First-principles data

Formula & Space group & Method & Result \\
\hline
Mn$_4$Y$_2$Ba$_2$O$_{11}$ & Cmmm & r2SCAN+U & elastic constant (C44) 79.6 GPa; elastic constant (C55) 106 GPa; elastic constant (C66) 50.4 GPa \\
C9H7ClF3NO4S & P-1 & r2SCAN+rVV10 & elastic constant (C11) 19.9 GPa; elastic constant (C12) 9.8 GPa; elastic constant (C13) 7.9 GPa; elastic constant (C22) 17.8 GPa; elastic constant (C23) 10.1 GPa; elastic constant (C33) 23.9 GPa \\
WAl$_2$MnO$_8$ & Cmmm & r2SCAN+U & elastic constant (C44) 148 GPa; elastic constant (C55) 146 GPa; elastic constant (C66) 59.0 GPa \\
Zr2CoBi & P21/m & r²SCAN & elastic constant (C11) 182 GPa; elastic constant (C12) 56.9 GPa; elastic constant (C13) 73.0 GPa; elastic constant (C22) 162 GPa; elastic constant (C23) 87.8 GPa; elastic constant (C33) 162 GPa \\
NiMg$_2$Ca$_8$ & C2/m & r²SCAN & elastic constant (C11) 31.2 GPa; elastic constant (C12) 17.6 GPa; elastic constant (C13) 16.4 GPa; elastic constant (C22) 40.0 GPa; elastic constant (C23) 13.1 GPa; elastic constant (C33) 39.1 GPa \\
Cu2Co3O8 & P-1 & r2SCAN+U & elastic constant (C45) -3.3 GPa; elastic constant (C46) 4.0 GPa; elastic constant (C56) -1.6 GPa \\
ZnNi$_5$B$_2$ & Immm & r²SCAN & elastic constant (C44) 86.9 GPa; elastic constant (C55) 129 GPa; elastic constant (C66) 107 GPa \\
Ga$_3$Sr$_3$Ge$_2$ & Cmcm & r²SCAN & elastic constant (C11) 97.6 GPa; elastic constant (C12) 23.4 GPa; elastic constant (C13) 28.3 GPa; elastic constant (C22) 80.7 GPa; elastic constant (C23) 25.2 GPa; elastic constant (C33) 72.0 GPa \\
GaV$_4$C$_3$ & P6$_3$/mmc & r²SCAN & elastic constant (C11) 484 GPa; elastic constant (C12) 118 GPa; elastic constant (C13) 130 GPa; elastic constant (C33) 414 GPa; elastic constant (C44) 179 GPa \\
MnTeO$_4$ & P2/c & r2SCAN+U & elastic constant (C11) 202 GPa; elastic constant (C12) 105 GPa; elastic constant (C13) 111 GPa; elastic constant (C22) 195 GPa; elastic constant (C23) 89.1 GPa; elastic constant (C33) 280 GPa \\
Zn$_2$Mg$_9$Ba & I4$_1$/amd & r²SCAN & elastic constant (C11) 81.6 GPa; elastic constant (C12) 19.1 GPa; elastic constant (C13) 15.7 GPa; elastic constant (C33) 79.6 GPa; elastic constant (C44) 31.6 GPa; elastic constant (C66) 31.9 GPa \\
Th$_2$Ge & I4/mcm & r²SCAN & elastic constant (C11) 136 GPa; elastic constant (C12) 56.4 GPa; elastic constant (C13) 61.6 GPa; elastic constant (C33) 116 GPa; elastic constant (C44) 54.8 GPa; elastic constant (C66) 43.9 GPa \\
ZrBa$_4$O$_6$ & R$\bar{3}$c & r²SCAN & elastic constant (C11) 128 GPa; elastic constant (C12) 59.7 GPa; elastic constant (C13) 47.5 GPa; elastic constant (C33) 193 GPa; elastic constant (C44) 34.5 GPa; elastic constant (C14) 1.4 GPa \\
Au$_2$Ag$_3$Mg$_2$ & C2/m & r²SCAN & elastic constant (C44) 46.0 GPa; elastic constant (C55) 27.5 GPa; elastic constant (C66) 51.4 GPa; elastic constant (C15) -21.8 GPa; elastic constant (C25) 6.4 GPa; elastic constant (C35) 11.3 GPa \\
Pd$_7$Y$_3$Si$_4$ & C2/m & r²SCAN & elastic constant (C46) -2.6 GPa \\
samarium calcium oxoborate & Cm & r²SCAN & elastic constant (C44) 26.0 GPa; elastic constant (C55) 44.6 GPa; elastic constant (C66) 47.1 GPa; elastic constant (C15) 1.8 GPa; elastic constant (C25) -0.3 GPa; elastic constant (C35) 5.1 GPa \\